DFT results

Calculations on Ti3Tl2B4 (P-3m1) with DFT (r2SCAN) yield a net magnetic moment of 0.00 μB/formula unit.
With r2SCAN+U, we obtain for NiTeO2 (R-3m) a magnetic moment of 0.00 μB per formula unit.